[r2SCAN] Ta2Ni3S8 (Pbam, No. 55), S 2p core level, reference: 2H-TaS2, in space group 194: binding energy from the valence band top = 161.06 eV, binding energy shift = 0.25 eV, initial state part of the shift = 0.15 eV, screening part of the shift = 0.10 eV
[r2SCAN+rVV10] NbO2Br (Pnma): mean electron mass = 0.74 electron masses
[LDA] AgCu7(110) (P4/mmm, No. 123), film thickness 7.4 Å: calculated band gap = 0.00 eV
[r2SCAN] Ti2RuGa3 (P6_3/mmc, No. 194): mean Bader charge (Ti) = 1.21 e, mean Bader charge (Ru) = -1.42 e, mean Bader charge (Ga) = -0.33 e
[r2SCAN] Mg4Pt2In5 (P2/m, No. 10): unscreened plasma energy of free electrons = 5.77 eV, least unscreened plasma energy over polarisations = 4.88 eV, lowest plasmon = 10.87 eV, plasmonic quality −ε1/ε2 at 633 nm = 1.3, sunlight absorbed by an opaque piece = 19 %, daylight through a 10 nm film = 20 %
[HSE06] interstitial O at the C54-TiSi2(311)/Si(111) interface, impurity sheet density 1.3×10¹⁴ cm⁻² (remark: an idealized interface; the same calculation in r2SCAN failed its lab check): shift of the electron barrier (doped less clean) = -0.09 eV
[r2SCAN] PdAuIn4 (P4/mmm, No. 123): interband ε2 (0.5 eV) = 51, interband ε2 (0.75 eV) = 34, interband ε2 (1 eV) = 24, interband ε2 (1.25 eV) = 15, interband ε2 (1.5 eV) = 12, interband ε2 (2 eV) = 16
[r2SCAN] Y2PdSn (P2_1/m, No. 11): volume = 25.3 Å³ per atom
[HISS] ordered W0.5Mo0.5S1.5Se0.5, free-standing 2D crystal, in-plane uniaxial ε = +2%, ⊥ shortest lattice translation: mean electron mass = 0.31 electron masses
[r2SCAN] Sc5C3As (C2/m, No. 12): net moment = 0.00 μB per atom
[r2SCAN] Li4P2O8·4H2O(001) (P2_1/c, No. 14), top layer H (out of OH), then O (out of OH), O, H, H, H, O, PO, LiO, O, 2 Li, O, LiO, PO, O, H, H, H, O, OH, OH and O: surface energy = 0.55 J/m²
[r2SCAN] Mg2CrPd8 (C2/m, No. 12): mean Bader charge (Mg) = 1.60 e, mean Bader charge (Cr) = 1.00 e, mean Bader charge (Pd) = -0.52 e
[r2SCAN+rVV10 shifted to the HSE06 gap] K3PoF (Pm-3m, No. 221): refractive index at long wavelengths = 1.99, electronic permittivity = 3.96, refractive index at 589 nm = 2.13, onset of direct absorption at 1 per μm = 2.76 eV, calculated onset above band gap = 0.02 eV, onset of direct absorption at 10 per μm = 3.51 eV
[r2SCAN+rVV10] CH5ClNO3PZn (P2_1/c, No. 14): mean Bader charge (Cl) = -0.69 e
[r2SCAN+rVV10 shifted to the HSE06 gap] C9H8Cl3NO2 (P-1, No. 2): onset of direct absorption at 1 per μm = 4.01 eV, calculated onset above band gap = 0.03 eV, onset of direct absorption at 10 per μm = 4.33 eV, direct absorption at 589 nm = 0.00 per μm, efficiency of an ideal solar cell 0.5 μm thick by direct absorption = 0.0 %
[r2SCAN+U] Tl2PuBr2Cl4 (C2/m, No. 12): mean Bader charge (Tl) = 0.78 e, mean Bader charge (Pu) = 2.21 e, mean Bader charge (Br) = -0.59 e, mean Bader charge (Cl) = -0.65 e
[r2SCAN with HSE06 band edges] calcium thiogallate (Fddd, No. 70), S_Ga, 32h site at (0.12, 0.26, 0.75), under the most favorable growth conditions for the defect: formation energy with Fermi level at valence band top (charge +3) = 0.85 eV, formation energy with Fermi level at valence band top (charge +2) = 0.51 eV, formation energy with Fermi level at valence band top (charge +1) = 0.99 eV, formation energy with Fermi level at valence band top (charge 0) = 2.18 eV, formation energy with Fermi level at valence band top (charge -1) = 4.15 eV, formation energy with Fermi level at valence band top (charge -2) = 6.59 eV
[HSE06] K2CeSnSe4 (P2/m, No. 10) (remark: HSE06 closes the semilocal gap, though in our runs on magnetic salts it nearly always widened so narrow a gap, so its electrons may have settled in another state): calculated band gap = 0.00 eV
[SCAN] YTi2Ga4 (I4/mmm, No. 139) (remark: doubtful: the average over energy may be far from the value at the Fermi level itself, and can even change the other way): density of states within about 0.2 eV of the Fermi level = 0.749 states/eV per atom
[r2SCAN+rVV10] Cu4SnO4 (Pcca): density = 6.53 g/cm³, energy above competing phases = 84 meV/atom, cohesive energy = 4.41 eV/atom
[PBEsol] Mg8TiSi3Se16 (Pm): volume = 23.2 Å³ per atom
[r2SCAN] Rh2PtSb (Immm, No. 71): states at the Fermi level per eV per atom of its element (Rh 4d) = 1.41, states at the Fermi level per eV per atom of its element (Pt 5d) = 1.17, states at the Fermi level per eV per atom of its element (Sb 5s) = 0.027, states at the Fermi level per eV per atom of its element (Sb 5p) = 0.19
[r2SCAN+SOC] Y2FePt3Si4 (C222), Ga substituting for Si (site 1 of 3), 1 in 12 (remark: doubtful: the average over energy may be far from the value at the Fermi level itself, and can even change the other way): density of states within about 0.4 eV of the Fermi level = 0.387 states/eV per atom
[r2SCAN+rVV10] BaAu2SiSe4 (I222): density = 6.73 g/cm³, energy above competing phases = 22 meV/atom, cohesive energy = 4.01 eV/atom